Computed values

| Formula | Symmetry | System | Theory | Remark | Result |
|---|---|---|---|---|---|
| Cl1 H2 O2 Yb1 | P21/m, no. 11 | T = 300 K | r2SCAN+rVV10 | - | frequency below which heat is carried (50%) 54 cm-1; frequency below which heat is carried (90%) 156 cm-1 |
| Eu4Ir | I41/amd | - | r2SCAN | - | states at the Fermi level 0.90 per eV per atom |
| silver indium selenide (110) (I-42d)/zinc tin arsenide (110) (I-42d) junction | - | - | r2SCAN+rVV10 | not checked against measurements | valence offset (film less substrate) -0.44 eV; conduction offset (film less substrate) -0.38 eV |
| F2 O12 Sr3 Ta4 | R-3m, no. 166 | - | r2SCAN | has imaginary modes; without LO-TO splitting | highest zone-center phonon frequency 888 cm⁻¹ |
| YSc3InN5 (yttrium scandium indium nitride) | Imm2, no. 44 | - | MACE-MPA-0 (machine-learned potential) | - | formation energy -1.4 eV per atom |
| Sc-Ir-Ga compound Sc2Ir2Ga3 | C2/m, no. 12 | - | r2SCAN | metallic, and in good metals electrons carry most of the heat | bulk over shear modulus 2.38; longitudinal sound speed 4.66 km/s; transverse sound speed 2.42 km/s; mean sound speed 2.71 km/s; Debye temperature 314 K; minimum lattice thermal conductivity 0.80 W/(m K) |
| W-Ir-Pd compound W2Ir5Pd | Amm2, no. 38 | - | r2SCAN | - | formation energy -0.3 eV per atom |
| BaBi2US6 | R-3 | - | r2SCAN+rVV10 | - | site moments (U) 1.89 μB; site moments (S) -0.02 μB |
| Y3InC2 (yttrium indium carbide) | Cmcm, no. 63 | (010) surface plane | r2SCAN | - | work function 4.0 eV |
| As2 O7 Ti1 | C2/c, no. 15 | Nb_Ti center | r2SCAN with HSE06 band edges | - | transition level below conduction band (+1/0) 0.78 eV; transition level above valence band (0/-1) 3.97 eV; transition level below conduction band (0/-1) 0.61 eV |
| H1 N1 U1 | R-3m, no. 166 | - | r2SCAN | - | calculated whole band gap of the insulating spin 2.38 eV |
| TaMn2Pt9 | P4/mmm | - | r2SCAN | - | shear modulus 97.3 GPa; Young's modulus 257 GPa; Poisson ratio 0.32; density 18.6 g/cm³; hydrostatic bulk modulus 242 GPa; universal anisotropy index 0.36 |
| CsScNpS5 (cesium scandium neptunium sulfide) | Cmcm, no. 63 | - | r2SCAN+rVV10 | - | mean Bader basin volume (Cs) 34.9 Å³; mean Bader basin volume (Sc) 10.2 Å³; mean Bader basin volume (Np) 18.1 Å³; mean Bader basin volume (S) 28.2 Å³ |
| As5 In7 Sb2 | I-4m2, no. 119 | - | r2SCAN | - | lowest optical phonon at the zone centre (negative if imaginary) 31.60 cm⁻¹; mean lattice thermal conductivity at 300 K 11.06 W/(m K); lattice thermal conductivity across the c axis at 300 K 12.62 W/(m K); mean lattice thermal conductivity at 300 K with a single isotope of each element 11.09 W/(m K) |
| Sc6MoAs2 | P-62m | - | r2SCAN | - | states at the Fermi level 0.47 per eV per atom |
| triclinic La2W2O9 | - | free holes | HSE06+SOC | - | highest power factor over relaxation time (300 K) 6.6 ×10¹⁰ W/(m K² s); highest power factor over relaxation time (600 K) 8.1 ×10¹⁰ W/(m K² s); highest power factor over relaxation time (900 K) 8.4 ×10¹⁰ W/(m K² s) |
| InP (indium phosphide) | - | strained +5.4% in shear between [001] and [110] | PBEsol | - | lowest optical phonon at the zone centre (negative if imaginary) 289.8 cm⁻¹ |
| B2 Ba1 C8 | C2/c, no. 15 | - | HSE06 | - | calculated least direct gap 0.54 eV; density 2.89 g/cm³; energy above competing phases 9 meV/atom |
| CsAlTe2 (cesium aluminum telluride) | Immm, no. 71 | - | HSE06 | - | volume 44 Å³ per atom |
| C1 N1 Na1 O1 | R-3, no. 148 | - | r2SCAN | - | calculated band gap 5.5 eV |
| BeZnSn2As4 (beryllium zinc tin arsenide) | I-4, no. 82 | - | GW (G₀W₀@r2SCAN) | - | calculated least direct gap 1.22 eV; quasiparticle weight at valence top 0.76; quasiparticle weight at conduction bottom 0.77; calculated band gap with spin-orbit coupling 1.12 eV; calculated least direct gap with spin-orbit coupling 1.12 eV |
| Al2 Fe2 Pd1 Rh1 Zr2 | P-4m2, no. 115 | using the Ti2Fe2RhPdAl2 cell parameters | PBEsol+DMFT | - | largest lasting moment of a d shell in the paramagnet 0.298 μB; largest instantaneous moment of a d shell 1.656 μB; mass enhancement of the quasiparticles 1.367 |
| FeCo7 | P4/mmm | - | r2SCAN | - | log moment slope with log volume 0.42; hydrostatic bulk modulus 208 GPa |
| BeP2N4 | Fd-3m | - | HSEsol | - | calculated band gap 5.1 eV |